First-principles data

r²SCAN predicts that CaPbTi2O6 [Amm2] has a total spin moment of 0.00 μB per formula unit.